## ErAl2Ge2 (P-3m1, #164)
r2SCAN meta-GGA results
ρ (I ∥ a) at 300 K: 12 μΩ cm
c-axis resistivity at 300 K: 120 μΩ cm

## BaGa2O4 (Cmc2_1, #36)
GW (G₀W₀@r²SCAN) results
calculated min. direct gap: 5.80 eV
Z factor at the valence band edge: 0.78
QP weight at the CBM: 0.85
bandgap calculated with spin–orbit coupling (SOC): 5.76 eV
calculated SOC-corrected minimum direct gap: 5.79 eV

## BaAg2Pa2S7 (I4/mmm, #139)
r²SCAN+rVV10 results
principal component of the electric field gradient at the silver site: 6.10 ×10²¹ V/m²
EFG asymmetry (Ag): 0.00
principal component of the electric field gradient at the barium site: -1.32 ×10²¹ V/m²
EFG asymmetry (Ba): 0.00
size of the Ba NMR quadrupolar coupling CQ: 7.55 MHz
position of the highest-frequency peak in the barium NQR spectrum: 3.78 MHz

## Ag2MgSnSe4 (I-4, #82), holes
r²SCAN + SOC results
remark: The undoped crystal's own electrons and holes change the coefficient by 10 μV/K or more up to 10¹⁹ per cm³ at 900 K, and the second set's often at heavier doping and lower temperature too. Those values hang on the gap, and on giving electrons and holes the same relaxation time. r2SCAN usually makes a gap too narrow. HSE06 gives these bands a gap of 1.27 eV
highest power factor normalised by the relaxation time at 300 K: 8.6 ×10¹⁰ W/(m K² s)
highest power factor normalised by the relaxation time at 600 K: 26 ×10¹⁰ W/(m K² s)
highest power factor normalised by the relaxation time at 900 K: 41 ×10¹⁰ W/(m K² s)

## ordered Zr0.5Ti0.5Si (P2_1/m, #11)
r2SCAN meta-GGA results
volume-normalised absorption cross-section of a small spherical particle in water over 400–700 nm: 14 μm²/μm³
volume-normalised absorption cross-section of a small spherical particle in water over 700–1350 nm: 5.2 μm²/μm³

## tetragonal BiOCl (P4/nmm)
HSE06 hybrid DFT results
remark: the highest of several in any direction
zone-center LO phonon frequency: 554 1/cm

## Ba2HfSe2S2 (I4/mmm, #139), V_Hf center
HSE06 hybrid DFT results
remark: further charges may be stable
(0/+2) defect level above the top of the valence band: 0.86 eV
(0/+2) defect level below the bottom of the conduction band: 0.55 eV
(-4/0) defect level above the top of the valence band: 1.31 eV
(-4/0) defect level below the bottom of the conduction band: 0.09 eV

## Hf2Pd3Cu3 (R32, #155)
r2SCAN meta-GGA results
density of states at the Fermi energy including spin-orbit interaction: 0.45 per eV per atom

## Sb2O3 (Fdd2, #43)
HISS results
calculated direct band gap: 4.755 eV
observed: Sb2O3 (orthorhombic, Pccn): optical gap 3.3 eV

## Au2CdGeSe2S2 (P1, #1)
HLE17 results
conduction-band effective mass: 0.55 m₀

## Zr3Ta2Ga3 (P6_3/mcm, #193)
r2SCAN meta-GGA results
N_4d(EF) of Zr in states/(eV·Zr atom): 0.38
N_5d(EF) of Ta in states/(eV·Ta atom): 0.63
N_4s(EF) of Ga in states/(eV·Ga atom): 0.005
N_4p(EF) of Ga in states/(eV·Ga atom): 0.15

## Ti5RuFe4 (P4/mmm, #123), (110) surface, 8.3 Å film
GGA-PBEsol results
E_vac − EF: 4.58 eV